Simulation summary

crystal  space group  system  theory  remark  result
SrSn2As2  R-3m, no. 166  holes  HSE06 + SOC  -  Seebeck coefficient (1e+18 cm⁻³ doping, 900 K) -78 uV/K; Seebeck coefficient (1e+19 cm⁻³ doping, 900 K) -56 uV/K; Seebeck coefficient (1e+20 cm⁻³ doping, 900 K) 101 uV/K
BaCaTe4  P4/nbm  electrons  r2SCAN + SOC  The undoped crystal's own electrons and holes change the coefficient by 10 μV/K or more up to 10¹⁹ per cm³ at 600 K and up to 10²⁰ at 900 K, and the second set's often at heavier doping and lower temperature too. Those values hang on the gap, and on giving electrons and holes the same relaxation time. r2SCAN usually makes a gap too narrow. HSE06 gives these bands a gap of 0.80 eV  Seebeck coefficient (1e+18 cm⁻³ doping, 900 K) -43 uV/K; Seebeck coefficient (1e+19 cm⁻³ doping, 900 K) -208 uV/K; Seebeck coefficient (1e+20 cm⁻³ doping, 900 K) -370 uV/K; Seebeck coefficient (1e+21 cm⁻³ doping, 900 K) -192 uV/K
WOCl4  I4, no. 79  holes  r2SCAN + SOC  The holes are so heavy that they may hop rather than move in bands, which the calculation assumes  Seebeck coefficient (1e+18 cm⁻³ doping, 900 K) 894 uV/K; Seebeck coefficient (1e+19 cm⁻³ doping, 900 K) 696 uV/K; Seebeck coefficient (1e+20 cm⁻³ doping, 900 K) 498 uV/K; Seebeck coefficient (1e+21 cm⁻³ doping, 900 K) 301 uV/K
Cu2MgGeSe4  I-42m, no. 121  holes  r2SCAN + SOC  The undoped crystal's own electrons and holes change the coefficient by 10 μV/K or more up to 10¹⁸ per cm³ at 600 K and up to 10¹⁹ at 900 K, and the second set's often at heavier doping and lower temperature too. Those values, of which some even have their sign reversed, hang on the gap, and on giving electrons and holes the same relaxation time. r2SCAN usually makes a gap too narrow. HSE06 gives these bands a gap of 1.15 eV  Seebeck coefficient (1e+18 cm⁻³ doping, 900 K) -112 uV/K; Seebeck coefficient (1e+19 cm⁻³ doping, 900 K) 272 uV/K; Seebeck coefficient (1e+20 cm⁻³ doping, 900 K) 342 uV/K; Seebeck coefficient (1e+21 cm⁻³ doping, 900 K) 172 uV/K
InPO4·H2O  P-1, no. 2  n-type conduction  HSE06 + SOC  -  Seebeck coefficient (1e+18 cm⁻³ doping, 900 K) -538 uV/K; Seebeck coefficient (1e+19 cm⁻³ doping, 900 K) -342 uV/K; Seebeck coefficient (1e+20 cm⁻³ doping, 900 K) -159 uV/K
olivine LiMgAsO4  -  n-type conduction  r2SCAN + SOC  -  Seebeck coefficient (1e+18 cm⁻³ doping, 900 K) -552 uV/K; Seebeck coefficient (1e+19 cm⁻³ doping, 900 K) -355 uV/K; Seebeck coefficient (1e+20 cm⁻³ doping, 900 K) -172 uV/K
YBiTeO6  P-31c, no. 163  holes  HSE06 + SOC  -  Seebeck coefficient (1e+18 cm⁻³ doping, 900 K) 603 uV/K; Seebeck coefficient (1e+19 cm⁻³ doping, 900 K) 406 uV/K; Seebeck coefficient (1e+20 cm⁻³ doping, 900 K) 228 uV/K; Seebeck coefficient (1e+21 cm⁻³ doping, 900 K) 104 uV/K
Dy2O2S  P-3m1, no. 164  n-type conduction  HSE  -  Seebeck coefficient (1e+18 cm⁻³ doping, 900 K) -653 uV/K; Seebeck coefficient (1e+19 cm⁻³ doping, 900 K) -455 uV/K; Seebeck coefficient (1e+20 cm⁻³ doping, 900 K) -264 uV/K; Seebeck coefficient (1e+21 cm⁻³ doping, 900 K) -112 uV/K
K4PbF6  R-3c  holes  r2SCAN + SOC  The holes are so heavy that they may hop rather than move in bands, which the calculation assumes  Seebeck coefficient (1e+18 cm⁻³ doping, 900 K) 807 uV/K; Seebeck coefficient (1e+19 cm⁻³ doping, 900 K) 608 uV/K; Seebeck coefficient (1e+20 cm⁻³ doping, 900 K) 409 uV/K; Seebeck coefficient (1e+21 cm⁻³ doping, 900 K) 206 uV/K
Cu2GaAlSe4  I-4, no. 82  n-type conduction  HSE06 + SOC  -  Seebeck coefficient (1e+18 cm⁻³ doping, 900 K) -399 uV/K; Seebeck coefficient (1e+19 cm⁻³ doping, 900 K) -211 uV/K; Seebeck coefficient (1e+20 cm⁻³ doping, 900 K) -91 uV/K
alpha-ZrNI  Pmmn  electrons  HSE06 + SOC  -  Seebeck coefficient (1e+18 cm⁻³ doping, 900 K) -569 uV/K; Seebeck coefficient (1e+19 cm⁻³ doping, 900 K) -371 uV/K; Seebeck coefficient (1e+20 cm⁻³ doping, 900 K) -174 uV/K
Ag2MgSiSe3S  Cm, no. 8  holes  r2SCAN + SOC  -  Seebeck coefficient (1e+18 cm⁻³ doping, 900 K) 739 uV/K; Seebeck coefficient (1e+19 cm⁻³ doping, 900 K) 543 uV/K; Seebeck coefficient (1e+20 cm⁻³ doping, 900 K) 346 uV/K; Seebeck coefficient (1e+21 cm⁻³ doping, 900 K) 161 uV/K